First-principles data

When a neutral Na interstitial in Cs2NaTlF6 (space group Fm-3m) (40-atom cell) is calculated with r²SCAN (remark: doubtful), the net spin moment of the cell is 0.926 μB and the largest spin moment on one atom is 0.115 μB. We ran SCAN on AlB3P4 (space group R3m) (remark: doubtful: it includes the strain energy of another functional's geometry) and found that its formation energy is -0.34 eV/atom. We ran r2SCAN+rVV10 on titanium tantalum fluoride (TiTaF) (space group Cm, no. 8) and found that its reflectance (450 nm) is 50 %, its reflectance (550 nm) is 46 %, its reflectance (633 nm) is 45 % and its reflectance (650 nm) is 46 %. When titanium aluminum carbide (Ti₃AlC) (space group Pm3̄m, no. 221) (ε_biax = +2.4% in the (001) plane) is calculated with HSE, the lowest optical phonon at the zone centre (negative if imaginary) is 198.7 cm⁻¹. We ran r²SCAN on barium zirconium tin oxide (BaZrSnO₅) (space group C2/m, no. 12) and found that its formation energy is -2.88 eV/atom. When electrons in Cs2Al2O(AsO4)2 (space group P-1) is calculated with r2SCAN + SOC, the Seebeck coefficient at 900 K (doping 1e+18 per cm³) is -545 μV/K, the Seebeck coefficient at 900 K (doping 1e+19 per cm³) is -348 μV/K and the Seebeck coefficient at 900 K (doping 1e+20 per cm³) is -164 μV/K. When the K-Ga compound KGa (space group Pnma, no. 62) is calculated with r²SCAN (remark: metallic, and in good metals electrons carry most of the heat), the bulk over shear modulus is 2.13, the longitudinal sound speed is 3.27 km/s, the transverse sound speed is 1.76 km/s, the mean sound speed is 1.96 km/s, the Debye temperature is 177 K and the minimum lattice thermal conductivity is 0.35 W/(m K). When the Yb-Co-Sn compound Yb₃CoSn₆ (space group Cmcm, no. 63) is calculated with r²SCAN, the field gradient Vzz (Co) is 3.97 ×10²¹ V/m², the field gradient's asymmetry (Co) is 0.81, the quadrupole coupling size (Co) is 40.3 MHz and the highest NQR line (Co) is 8.03 MHz. We ran r²SCAN on Li2SnO3 (space group C2/c) and found that its volume is 9.7 Å³/atom. When BaAlO3 (space group Pm-3m) (on the lattice of BaInO3) is calculated with GGA-PBEsol, the density of states within about 0.2 eV of the Fermi level is 1.114 states/eV per atom, the shear modulus (Hill average) is 31.23 GPa, the Young's modulus (Hill average) is 77.65 GPa, the elastic constant C11 is 71.94 GPa, the elastic constant C12 is 39.62 GPa and the elastic constant C44 is 48.44 GPa. When dysprosium nickel boride (Dy₃Ni₁₃B₂) (space group P6/mmm, no. 191) is calculated with r²SCAN, the states at the Fermi level per eV per atom of its element (Dy 5d) is 0.27, the states at the Fermi level per eV per atom of its element (Ni 3d) is 0.52 and the states at the Fermi level per eV per atom of its element (B 2p) is 0.18. We ran r²SCAN on the 121Sb Mössbauer spectrum of half-Heusler TbNiSb (space group F-43m) and found that its isomer shift against InSb (Sb) is 2.08 mm/s and its quadrupole coupling (Sb) is 0.00 mm/s. We ran r2SCAN+rVV10 on the hexagonal Y(OH)₃(101̄0) surface and found that its surface ionization energy is 6.05 eV. We ran r²SCAN on MgSiAsP (space group I2₁2₁2₁, no. 24) (remark: without LO-TO splitting) and found that its highest zone-center phonon is 463 cm-1. When copper iron rhodium selenide (CuFeRh₄Se₈) (space group F4̄3m, no. 216) is calculated with r²SCAN, the energy above hull is 0.0 meV/atom, the cohesive energy is 4.10 eV/atom and the density is 6.96 g/cm³. We ran HSE06 + SOC on electrons in Cu2ZrTe3 (space group C2/m) and found that its Seebeck coefficient at 600 K (doping 1e+18 per cm³) is 14 μV/K, its Seebeck coefficient at 600 K (doping 1e+19 per cm³) is -163 μV/K, its Seebeck coefficient at 600 K (doping 1e+20 per cm³) is -189 μV/K and its Seebeck coefficient at 600 K (doping 1e+21 per cm³) is -38 μV/K.